NbCu3 in Pm-3m was studied in PBEsol, where its lowest zone-centre optic mode frequency (negative when imaginary) equals 89.04 cm^-1.

pyrochlore Hf2Gd2O7 was studied in HSE06, where its calculated direct gap E_g^dir equals 5.04 eV and its calculated E_g^SOC equals 4.96 eV.

Within r2SCAN with HSE06 band edges, As vacancy in CaZn2As2 in P-3m1 is found to have a ZPL position for hole capture by a center of charge 0 of 0.78 eV, a reorganisation energy λ for hole capture by a centre of charge 0 of 0.28 eV, a mean phonon energy E_ph for capture of a hole by the 0 charge state of 19 meV, a lower bound on the HR factor for hole capture at charge 0 of 14.6, a classical barrier height E_b for nonradiative h⁺ capture at q = 0 of 0.23 eV and a photoluminescence peak energy for radiative recombination of a valence-band hole with the defect in charge state 0 of 0.50 eV.

YScTe2 in R3m was studied in r2SCAN+rVV10, where its DOS at E_F with SOC equals 0.38 per eV per atom.

LaCeIr2Ga6 in Amm2 (+1% biaxial strain in the (001) plane) was studied in MACE-MPA-0 (machine-learned potential), where its lowest zone-centre optic mode frequency (negative when imaginary) equals 44.55 cm^-1.

Within r²SCAN, the Ga3Ag6Mg2 (10-1) surface in #2 (remark: perhaps lowered by a distortion) is found to have a surface energy per unit area of 0.91 J/m2.

ReRbF6 in #166 was studied in r²SCAN, where its energy above the hull (EAH) equals 0.0 meV per atom, its crystal binding energy relative to isolated atoms equals 4.34 eV/atom, its density ρ equals 4.84 g/cc and its ΔH_f (incl. SOC) equals -2.639 eV/atom.

Pb4CdSTe4 in R-3m (-1.6% biaxial strain in the (0001) plane) was studied in HSE06, where its length of lattice vector a equals 4.397 Å, its cell parameter along the c axis equals 55.53 Å, its density ρ equals 7.951 g/cc, its average nearest-neighbor distance ⟨d_NN⟩ equals 3.100 Å, its shortest Te–X distance (X in the first shell) equals 3.042 Å and its longest Te–neighbour distance in the first coordination sphere equals 3.236 Å.

Within PET-OMAD-S (machine-learned potential), Pb2CdSnSe4 in P2/m is found to have a lowest zone-centre optic mode frequency (negative when imaginary) of 31.37 cm^-1.

Within r2SCAN+SOC, Na2H2Se in #15 is found to have a hole-band spin splitting of 0.00 meV, a coefficient α of the SOC-induced valence-band spin splitting of 0.00 eV Å, a conduction-band spin splitting of 0.00 meV and a spin-splitting parameter α of the conduction band of 0.00 eV Å.

C12H12Cl4N2O4 in #15 was studied in r2SCAN+rVV10, where its shortest C–H distance equals 1.09 Å, its shortest C–O distance equals 1.22 Å, its nearest-neighbour C–C distance equals 1.34 Å, its shortest C–N distance equals 1.35 Å and its shortest C–Cl distance equals 1.73 Å.

PtAgCu3 in Cm was studied in HSE06, where its density of states within about 0.4 eV of the Fermi energy equals 0.268 states/eV per atom.

Within BEEF-vdW, N substituting for C (next to 4 Si) in WSi2C3 in #156 (substitution level 1/12) (remark: doubtful: it includes the strain energy of another functional's geometry) is found to have a substitution energy of -1.16 eV.

Within r2SCAN+rVV10 with HSE06 band edges, I substituting for Se in Ge4Se9 in #29 (at (0.15, 0.3, 0.09), Wyckoff 4a) is found to have a ZPL position for hole capture by a center of charge 0 of 1.18 eV, a reorganisation energy λ for hole capture by a centre of charge 0 of 0.61 eV, a mean phonon energy E_ph for capture of a hole by the 0 charge state of 14 meV, a lower bound on the HR factor for hole capture at charge 0 of 43.0, a classical barrier height E_b for nonradiative h⁺ capture at q = 0 of 0.13 eV and a photoluminescence peak energy for radiative recombination of a valence-band hole with the defect in charge state 0 of 0.57 eV.

AgTa2F12 in P-1 was studied in r2SCAN+rVV10, where its largest phonon frequency in the Brillouin zone equals 737 cm^-1, its maximum longitudinal phonon frequency at the Gamma point equals 736 cm^-1, its arithmetic mean of the phonon frequencies equals 285 cm^-1, its Debye temperature Θ_D based on the mean phonon frequency ⟨ω⟩ equals 547 K, its largest gap in the phonon spectrum equals 34 cm^-1 and its zero-point vibrational energy equals 53.1 meV per atom.

YLa2CaTe4 in #10 was studied in r2SCAN+rVV10, where its ε′(633 nm) equals 0.56 and its imaginary part of the dielectric function at 633 nm equals 3.0.